First-principles data

LiErMgWN₄ [Pc] by r2SCAN (remark: without LO-TO splitting) → top zone-centre optical mode 889 cm⁻¹
LaB₆ (lanthanum boride) [Pm-3m], (111) surface plane, terminated by 3 B over La by r2SCAN → surface formation energy 1.63 J/m2
CuSnBiTe3 [P21/m] by PET-OMAD-S (machine-learned potential) → lowest optical-branch frequency at the BZ center (negative for an imaginary mode) 25.47 cm⁻¹
cubic PbZrO₃, p-type conduction by HSE06 + spin-orbit coupling → max. power factor/τ (T = 300 K) 32 ×10¹⁰ W/(m K² s), max. power factor/τ (T = 600 K) 79 ×10¹⁰ W/(m K² s), max. power factor/τ (T = 900 K) 120 ×10¹⁰ W/(m K² s)
intermetallic Ti₆IrHg [Pm-3] by r2SCAN → DOS at EF with SOC 0.78 per eV per atom
Sr₂V₃O₉ (strontium vanadium oxide) [Cc] by r2SCAN+U → spontaneous polarization 18.0 μC/cm², ferroelectric switching barrier (upper bound) 12.1 meV atom⁻¹
As₂SSe₂ [C2/m] by HSE06+D3 → lattice parameter a 14.05 Å, unit-cell parameter b 3.641 Å, length of lattice vector c 9.461 Å
La2Pt6GaB [I4mm] by r2SCAN → DOS at EF 0.15 per eV per atom
MgRuP [P-62m] by r2SCAN → real permittivity ε′ at 633 nm 6.7, ε2 at 633 nm 15
intermetallic Ni₅Cu₂Zn₄ [P-1] by r2SCAN → zz component of the Cu electric-field-gradient tensor in its principal axis system -1.50 ×10²¹ V/m², η of the EFG at Cu 0.29, Cu quadrupolar coupling constant CQ (absolute value) 7.97 MHz, frequency of the uppermost Cu NQR line 4.04 MHz
Ga₄GeSb₂Te [I-42m], temperature: 300, grain: 2 by HSE06 → lattice part of the thermal conductivity parallel to c at 300 K (Boltzmann transport theory, HSE06 hybrid DFT) 12.04 W m-1 K-1
Al [Fm-3m] by PBEsol → electron-phonon interaction constant lambda 0.407, electronic mean free path at T = 300 K 23.05 nm; vs lab value: electron–phonon coupling constant 0.4 (approximate)
In3GaP4 [P-43m], interstitial P by r2SCAN with HSE06 band edges → zero-phonon transition energy for hole capture by the q = 0 defect 1.02 eV, lattice relaxation energy for hole capture by the 0 charge state 0.85 eV, average phonon energy ⟨ħω⟩ for hole trapping at a defect of charge 0 15 meV, lower limit on the Huang–Rhys factor for hole capture by a center of charge 0 55.0, classical activation barrier to radiationless hole capture at a centre of charge 0 0.01 eV
Rb₂SrCaBr₆ (rubidium strontium calcium bromide) [P2₁/c] by r2SCAN+rVV10 → Rb 4p PDOS per atom integrated over occupied states 6.0, occupied Rb 4p band center relative to the valence band maximum -8.72 eV, Br 4p PDOS per atom integrated over occupied states 5.8, occupied Br 4p band center relative to the valence band maximum -0.75 eV
GeSn₂Se₆ [C2/m] by HSE06 (remark: doubtful) → reciprocal of the direction-averaged inverse hole effective mass 0.402 m_e
ScV₂O₆ (scandium vanadium oxide) [Cm] by r2SCAN+U → heat of formation -2.81 eV atom⁻¹
C₆H₈N₂O₂ [P2₁/c] by r2SCAN+rVV10 → elastic stiffness constant C46 10.4 GPa
intermetallic NiCu₃In₂ [P-3m1], +2.4% biaxial strain in the (10-10) plane by PBEsol (remark: without LO-TO splitting) → top zone-centre optical mode 199 cm⁻¹
SnPbGe₃Si₃ [Pm] by PBEsol → electronic DOS in a window of about ±0.4 eV centered on the Fermi energy 0.111 states/eV per atom, G_VRH 36.72 GPa, isotropic Young's modulus in the Voigt–Reuss–Hill (VRH) scheme 91.94 GPa, frequency of the highest optical mode at Γ in the computed cell 386.0 cm⁻¹, enthalpy of mixing ΔH_mix from the Pm end members Sn₂Ge₃Si₃ and Pb₂Ge₃Si₃ -0.799 meV atom⁻¹, isotropic Poisson ratio (VRH) 0.252
HfIr4Zn2Sn [P4/mmm] by r2SCAN → mean atomic volume 15.3 Å³ per atom
Na₂BaPdV₂O₈ [P-1] by HSE06 → calculated energy gap 3.23 eV
C₅H₁₅NO₆P₂ [P-1] by r2SCAN+rVV10 → me* 0.81 m_e
Al2(SeO4)3 [Pbcn] by r2SCAN → calculated energy gap 4.11 eV
L12 TiCo₃ by LDA (remark: doubtful; without LO-TO splitting) → top zone-centre optical mode 301 cm⁻¹
zinc-blende SiGe [F-43m], +2.25% uniaxial strain along [110], other dimensions held by Tersoff (force field) → energy difference ΔE with respect to the unstrained lattice 5.581 meV atom⁻¹, uniaxial tensile stress (negative in compression) 3.688 GPa
MnCr₂O₈ (manganese chromium oxide) [P-3] by r2SCAN+U+rVV10 → Mn magnetic moment 2.52 μB, Cr magnetic moment 0.04 μB
Y2Rh2Ir3B4 [Fmmm] by r2SCAN → rigidity modulus 109 GPa, tensile modulus 282 GPa, Poisson ratio 0.29, ρ_calc 11.1 g/cm3, incompressibility K 220 GPa, universal anisotropy index (5G_V/GR + KV/KR − 6) 0.24
CaAsP [C2] by r2SCAN (remark: without LO-TO splitting) → top zone-centre optical mode 417 cm⁻¹
Al₂GeO₄F₂ [Pnma], chlorine replacing oxygen (ClO), site 4c at 0.03 0.25 0.28 by r2SCAN with HSE06 band edges → zero-phonon transition energy for hole capture by the q = 0 defect 4.63 eV, lattice relaxation energy for hole capture by the 0 charge state 2.02 eV, average phonon energy ⟨ħω⟩ for hole trapping at a defect of charge 0 54 meV, lower limit on the Huang–Rhys factor for hole capture by a center of charge 0 37.7, classical activation barrier to radiationless hole capture at a centre of charge 0 0.85 eV, luminescence band maximum for radiative capture of a hole by the defect with charge 0 2.61 eV
Cu3V4O12 [Im-3] by r2SCAN+U → average volume of copper atoms by Bader partitioning 8.9 Å^3, average volume of vanadium atoms by Bader partitioning 6.4 Å^3, average volume of oxygen atoms by Bader partitioning 11.1 Å^3
SnPbSi (tin lead silicide) [P-3m1] by r2SCAN → heat of formation 0.35 eV atom⁻¹
intermetallic La₄ZnAl₂ [R-3m] by r2SCAN → first-neighbor distance r(La–Al) 3.23 Å, first-neighbor distance r(La–Zn) 3.28 Å